DFT results

We ran r2SCAN+D3(BJ) on P₃S₂Se₄Ti₆ (C2/m, monoclinic) and found that its conventional cell volume (30 atoms) is 554.2 Å³.
We ran PBE on Co (Fm-3m) and found that its conventional cell volume is 43.54 Å³ and its number of atoms in the cell is 4.